formula	space group	case	functional	remark	result
BaSr$_3$Au$_4$	Im$\bar{3}$m	-	DFT (r2SCAN)	-	position of the reflectivity dip 460 nm; minimum reflectance of the dip 15 %
Ca$_2$Mg$_3$Pd$_2$	C2/m	-	DFT (r2SCAN)	-	volume per atom 22.8 A^3/atom
NiGe(101) contact on Mg$_2$Si(111)	-	-	r²SCAN+rVV10 with HSE06 band edges	this method failed a lab check: a barrier's change between two metals on one substrate	φ$_{Bn}$ -0.05 eV; φ$_{Bp}$ 0.59 eV
AlB2-type YB2	P6/mmm	(11-20) surface	r²SCAN+rVV10	-	specific surface energy 2.32 J/m^2
CuAu$_4$	C2/m	-	DFT (r2SCAN)	-	mean imaginary dielectric constant ε₂ due to interband transitions at wavelengths of 800 to 2500 nm 10
ZrMoN	P4/nmm	-	DFT (r2SCAN)	-	PDOS(E$_F$) of zirconium 4d orbitals per eV per atom of Zr 0.37; PDOS(E$_F$) of molybdenum 4d orbitals per eV per atom of Mo 0.61; PDOS(E$_F$) of nitrogen 2p orbitals per eV per atom of N 0.11
LaThN$_2$I	P2$_1$/m	-	HISS+SOC	-	lowest zone-centre optic mode frequency (negative when imaginary) 33.92 cm^-1
TaOCl$_2$Br	C2/m	-	r²SCAN+D3(BJ)	-	lowest zone-centre optic mode frequency (negative when imaginary) 34.72 cm^-1
Cu$_2$Al$_9$	P2$_1$/c	shear strain of +2.25% between the [010] and [100] directions	DFT (r2SCAN)	doubtful	strain energy per atom 0.672 meV atom⁻¹
LiTiPdGa	F$\bar{4}$3m	-	DFT (r2SCAN)	-	bulk modulus 128 GPa
CaLa$_3$N	Pm$\bar{3}$m	-	r²SCAN+rVV10	-	volume per atom 29.3 A^3/atom
Tl$_4$CaO$_3$	Cc	-	DFT (r2SCAN)	-	volume per atom 25.5 A^3/atom
In$_3$Ir$_5$S$_{12}$	C2/c	temperature: 300	Boltzmann equation in r²SCAN+rVV10	-	mean phonon thermal conductivity κ$_{ph}$ at 300 K calculated using r2SCAN with van der Waals corrections 11.3 W/mK; lattice thermal conductivity along the least conductive direction at 300 K (BTE, r2SCAN) 10.34 W/mK; r2SCAN Boltzmann-transport lattice thermal conductivity anisotropy (highest/lowest direction) at 300 K 1.15; average phonon linewidth-to-frequency ratio at 300 K from the Boltzmann transport equation with r2SCAN 0.53 %; proportion of κ$_L$ due to wave-like phonon tunnelling at 300 K (Boltzmann equation, r2SCAN) 1.75 %
Ni$_2$Si(101) (Co2Si structure) with an Au(111) overlayer	-	-	r²SCAN+rVV10	-	work of separation W$_{sep}$ 2.76 J/m^2; effective work of adhesion min(W$_{sep}$, 2γ_metal) 2.45 J/m^2; Young–Dupré contact angle 0 degrees; interfacial separation 1.81 Å
NiAuSn3	P21/c	(110) surface, 9.2 Å film	r²SCAN+rVV10	-	work function 4.27 eV
Sr$_2$EuTeO$_6$	P2$_1$/c	-	DFT (r2SCAN)	-	plasma frequency 0.49 eV; RMS Fermi velocity 1.38 ×10⁵ m/s; resistivity–mean free path product (ρλ) 457 ×10⁻¹⁶ Ω m²; minimum plasma frequency 0.46 eV; largest principal plasma frequency 0.51 eV; resistivity scaling figure of merit ρλ for the best axis 388 ×10⁻¹⁶ Ω m²
Nd$_2$Rh$_2$Al	Fdd2	(111) slab	RPBE	-	adsorption energy of atomic nitrogen at the GGA-RPBE level -1.01 eV
NiPd$_3$Ti$_4$	Cm	-	DFT (r2SCAN)	doubtful: it includes the strain energy of another functional's geometry	ΔH$_f$ -0.48 eV/atom
SrZnSn2	P21/m	-	DFT (r2SCAN)	-	ε″ (interband, 3 eV) 20; ε″ (interband, 5 eV) 5.0
CaAgGe$_2$O$_6$	C2/c	-	DFT (r2SCAN)	-	shear elastic modulus 32.0 GPa; Young's modulus 82.9 GPa; Poisson's ratio ν 0.30; volumetric mass density 4.72 g/cc; bulk modulus of elasticity 58.3 GPa; universal elastic anisotropy (A$_U$) 1.9
NaZnInMoN$_4$	Pc	-	hybrid DFT (HSE06)	-	volume per atom 14.0 A^3/atom
SnO$_2$(110) with a La$_2$O$_2$Te(101) overlayer	-	-	r²SCAN+rVV10 with HSE06 band edges	-	ΔE$_v$ (film relative to the substrate) 3.49 eV; ΔE$_c$ (film relative to the substrate) 3.26 eV
Ga$_2$TeSe$_2$	I4$_1$md	-	r²SCAN+SOC	-	S$_{undoped}$(900 K) -689 μV K⁻¹
Pd$_3$Bi	P6$_3$/mmc	-	DFT (r2SCAN)	-	plasma frequency 4.43 eV; RMS Fermi velocity 4.30 ×10⁵ m/s; resistivity–mean free path product (ρλ) 13.0 ×10⁻¹⁶ Ω m²; minimum plasma frequency 3.74 eV; largest principal plasma frequency 5.55 eV; resistivity scaling figure of merit ρλ for the best axis 8.80 ×10⁻¹⁶ Ω m²